DFT results

r²SCAN with spin–orbit coupling predicts that n-type conduction in Ba2HoTaO6 (I4/m) has a S at carrier concentration 1e+18 cm⁻³ and T = 600 K of -677 μV K⁻¹, a S at carrier concentration 1e+19 cm⁻³ and T = 600 K of -480 μV K⁻¹, a S at carrier concentration 1e+20 cm⁻³ and T = 600 K of -289 μV K⁻¹ and a S at carrier concentration 1e+21 cm⁻³ and T = 600 K of -126 μV K⁻¹.